DFT results

Compound, Symmetry, Case, Method, Remark, Result
Ba2MgPt4Ge3, "P-4m2, #115", -, DFT (r2SCAN), -, plasma energy ħω_p 4.04 eV; Fermi-surface rms average of vF 4.68 ×10⁵ m/s; product of resistivity and mean free path 15.6 ×10⁻¹⁶ Ω m²; minimum plasma frequency 3.31 eV; max. plasma freq. 4.36 eV; best-axis ρλ 13.6 ×10⁻¹⁶ Ω m²
AgPbF6, "P-1, #2", -, DFT (r2SCAN), -, Néel temperature 11 K; mean-field transition temperature TMF 19 K; Curie–Weiss θ -7.4 K; magnon bandwidth W 13 meV; highest magnon speed 6.4 km/s; lowest magnon propagation speed 0.95 km/s
Fr2BeTe2, "Ibam, #72", -, r2SCAN+rVV10, -, mh* along c 1.1 mₑ; hole effective mass along a 1.3 mₑ; hole mass along the b-axis 3.1 mₑ
Cu2ScAlO4, "R-3m, #166", 1:1 superlattice, BLYP, doubtful, hole effective mass mh* harmonically averaged over directions 2.420 mₑ